## cubic TaMnRuGa (space group F-43m, #216)
r2SCAN meta-GGA results
largest spin moment within a sphere: 3.29 μB

## RbFeNbSe3 (space group P21/m)
r2SCAN meta-GGA results
largest spin moment within a sphere: 2.91 μB

## tetragonal FePd4CuGa2 (space group P4/mmm, #123)
r2SCAN meta-GGA results
largest spin moment within a sphere: 3.23 μB

## tetragonal SrCo2Ga2B (space group P4/mmm, #123)
r2SCAN meta-GGA results
largest spin moment within a sphere: 0.72 μB
best other order less best altermagnet: -80 meV per magnetic atom